Calculated properties

Task: estimate the r2SCAN meta-GGA result for tetragonal RuPd4 [I4/m].
Answer: total magnetic moment per formula unit 0.00 μB

Task: estimate the HSE06 hybrid DFT result for triclinic PbBi6O4(PO4)4 [P-1].
Answer: total moment μ_tot 0.00 μB per formula unit

Task: estimate the DFT (PBE) result for cubic BaSrFeBiO6 [F-43m] (remark: not the ground state).
Answer: magnetic moment 3.01 μB/formula unit

Q: What does r2SCAN meta-GGA give for CoNiIr3In2 [P-1] (remark: the magnetic order is undecided)?
A: The total spin moment is 0.00 μB per formula unit.